Computed values

r2SCAN+U+rVV10 predicts that FeNF₂ (C2/m) has a volume of the unit cell of 256.8 Å³ and a number of atoms in the cell of 16.
HSE06+D3 gives pyrite-type RuS2 (Pa-3) a unit-cell volume (Z = 4) of 170.3 Å³.
OFR2 predicts that Ru₂Ga₃ (I4/mmm) has a volume of the conventional unit cell (10 atoms) of 136.5 Å³.
PBEsol gives Sc3BiN2 (P63/mmc) a unit-cell volume of 181.8 Å³ and a number of formula units Z of 2.
PBE predicts that InAlAsSb (Pmm2) has a cell volume V (4 atoms) of 119.5 Å³ and a volume per atom of 29.88 Å³.
OFR2 predicts that A-type Ce₂O₃ has a volume of the unit cell (Z = 1) of 74.46 Å³.
PBE+U predicts that HgCrO₃ (P4/mbm) has a conventional cell volume (10 atoms) of 115.9 Å³ and a volume per atom of 11.59 Å³.
PBE+U predicts that Na₃BiCr₂O₆ (C2/m) has a volume of the unit cell (24 atoms) of 296.9 Å³.
PBE predicts that AgCrSe₂ (R3m) has a volume of the unit cell (hexagonal axes, Z = 3) of 257.1 Å³.
r2SCAN+rVV10 predicts that elpasolite Cs₂AgBiCl₆ has a unit cell volume (Z = 4) of 1232 Å³.
MACE-MPA-0 (machine-learned potential) gives Fe₅Hg (Cmmm) a volume of the unit cell of 160.6 Å³ and a number of atoms in the cell of 12.
r2SCAN+D3(BJ) predicts that SrLaNO (R3m) has a cell volume V (hexagonal axes) of 215.2 Å³ and a number of formula units Z of 3.
HSEsol predicts that TlBiTe₂ (R3̄m) has a unit cell volume (hexagonal axes, Z = 3) of 406.7 Å³ and a volume per atom of 33.89 Å³.
r2SCAN predicts that Mg₃Se₂S (Cmc2₁) has a unit-cell volume of 600.7 Å³, a number of formula units Z of 4 and a volume per atom of 25.03 Å³.
PBEsol predicts that Li₆Zr₂Pt₄Cd₃ (I4/mmm) has a unit cell volume (Z = 2) of 491.4 Å³.
PBEsol predicts that Ca₂LaYGa₄SiGe₃ (Cm) has a conventional cell volume of 519.8 Å³, a number of formula units Z of 2 and a volume per atom of 21.66 Å³.
r2SCAN predicts that InAlBAs₃ (P3m1) has a unit cell volume (6 atoms) of 129.6 Å³ and a volume per atom of 21.60 Å³.
LAK predicts that cubic CaZrO₃ has a cell volume (Z = 1) of 70.91 Å³ and a volume per atom of 14.18 Å³.
PBEsol gives CdMg₃O₄ (Amm2) a unit cell volume of 216.2 Å³ and a number of formula units Z of 2.
PBEsol predicts that rocksalt RbCl has a unit cell volume of 280.2 Å³ and a number of formula units Z of 4.
HSE06 gives KOs(PO4)2 (C2/m) a volume of the unit cell (24 atoms) of 348.5 Å³.
rVV10 gives Bi₈Te₉ (R3̄m) a unit cell volume (hexagonal axes) of 1848 Å³ and a number of atoms in the cell of 51.
r2SCAN+U predicts that Fr3MoF8 (I-42m) has a volume of the conventional unit cell (24 atoms) of 484.6 Å³.
PBE gives Ba2Ca(BO3)2 (C2/m) a volume of the unit cell (Z = 2) of 313.1 Å³ and a volume per atom of 14.23 Å³.
r2SCAN+D3(BJ) gives half-Heusler HfIrAs (F-43m) a cell volume V (12 atoms) of 224.1 Å³.
PET-OMat-S+D3(BJ) (machine-learned potential) gives BiScTe3 (R3m) a volume of the unit cell (hexagonal axes, Z = 3) of 449.9 Å³.
r2SCAN predicts that NaCaP (P6̄2m) has a unit-cell volume (9 atoms) of 203.8 Å³.
PBEsol+D3(BJ) gives RbNaGeF6 (P312) a conventional cell volume of 152.0 Å³ and a number of formula units Z of 1.
PBEsol gives Zr₃MoVRuSi₃ (Pm) a unit-cell volume (9 atoms) of 143.9 Å³.
PBEsol gives B₂NAs (P4̄m2) a cell volume V (4 atoms) of 37.82 Å³.
PBEsol gives Sb₂GaP₃ (R3) a unit cell volume (hexagonal axes) of 887.7 Å³, a number of atoms in the cell of 36 and a volume per atom of 24.66 Å³.
r2SCAN predicts that Mg2GaPN4 (Pc) has a cell volume V of 176.2 Å³ and a number of atoms in the cell of 16.